DFT results

InSbY3Al3N8 (space group Pm, No. 6) was studied in DFT (PBE), where its unit cell volume equals 228.9 Å³ and its number of atoms in the cell equals 16.
Au7Ta (space group Im-3m, No. 229) was studied in MACE-MPA-0 (machine-learned potential), where its volume of the unit cell equals 291.3 Å³ and its number of formula units Z equals 2.
Hg3SSe2 (space group P3m1, No. 156) was studied in r2SCAN meta-GGA, where its volume of the unit cell (12 atoms) equals 340.6 Å³ and its volume per atom equals 28.38 Å³.
Within DFT (PBEsol), AlGa2In2PAs4 (space group Cm, No. 8) is found to have a volume of the unit cell of 484.6 Å³, a number of formula units Z of 2 and a volume per atom of 24.23 Å³.
Within r2SCAN+rVV10, RhAg2SiSe5 (space group P21, No. 4) is found to have a unit cell volume (72 atoms) of 1614 Å³.
scheelite-type WBaO4 was studied in PBE0+SOC, where its unit cell volume equals 406.4 Å³ and its number of atoms in the cell equals 24.
Within r2SCAN meta-GGA, Ti16Bi8O43 (space group P1, No. 1) is found to have a volume of the conventional unit cell (67 atoms) of 836.8 Å³.
TaWAl10 (space group P312) was studied in EAM (force field), where its unit cell volume equals 202.2 Å³ and its number of atoms in the cell equals 12.
Within r2SCAN meta-GGA, NpAlBa2S6 (space group Fm-3m, No. 225) is found to have a volume of the unit cell (Z = 4) of 976.4 Å³.
ordered CaGe0.5Si0.5 (space group P21/m, No. 11) was studied in r2SCAN meta-GGA, where its conventional cell volume equals 193.2 Å³ and its number of atoms in the cell equals 8.
Within DFT (PBEsol), GaInFe6B (space group P-6, No. 174) is found to have a unit cell volume (Z = 1) of 107.5 Å³.
KO (space group P63/mmc, No. 194) was studied in r2SCAN meta-GGA, where its cell volume equals 141.0 Å³ and its number of atoms in the cell equals 8.
Within PET-OMat-S (machine-learned potential), Na2AgTlF6 (space group R3) is found to have a volume of the unit cell (hexagonal axes, 30 atoms) of 478.9 Å³ and a volume per atom of 15.96 Å³.
Within PET-OMAD-S (machine-learned potential), wurtzite GaSb is found to have a volume of the unit cell of 114.0 Å³ and a number of formula units Z of 2.
Be2ZrSi2 (space group I4/mmm, No. 139) was studied in r2SCAN meta-GGA, where its unit cell volume equals 135.1 Å³ and its number of formula units Z equals 2.
stannite-type CdCu2GeTe4 was studied in r2SCAN meta-GGA, where its conventional cell volume (16 atoms) equals 458.5 Å³.
Within r2SCAN meta-GGA, GaZr2C (space group R-3m, No. 166) is found to have a volume of the unit cell (hexagonal axes) of 202.2 Å³ and a number of atoms in the cell of 12.
Rh5Be4Si (space group R-3m) was studied in r2SCAN meta-GGA, where its cell volume (hexagonal axes, 30 atoms) equals 328.5 Å³.
Within r2SCAN+rVV10, BiTlRbBr6 (space group P312, No. 149) is found to have a cell volume V (9 atoms) of 349.6 Å³.
WSi2N4 (space group R3m) was studied in r2SCAN meta-GGA, where its conventional cell volume (hexagonal axes) equals 222.6 Å³ and its number of formula units Z equals 3.
Within r2SCAN meta-GGA, Zn4Ni2Ti5 (space group Pbam, No. 55) is found to have a volume of the conventional unit cell of 319.7 Å³, a number of atoms in the cell of 22 and a volume per atom of 14.53 Å³.
Sn3Pd12Sb (space group Pmm2, No. 25) was studied in DFT (PBEsol), where its conventional cell volume (Z = 1) equals 253.1 Å³ and its volume per atom equals 15.82 Å³.
Within r2SCAN meta-GGA, Co2HfSc (space group P4/mmm, No. 123) is found to have a cell volume V (4 atoms) of 62.52 Å³.
Within r2SCAN+D3(BJ), SnZrHfSe6 (space group P312, No. 149) is found to have a volume of the unit cell (Z = 1) of 234.3 Å³.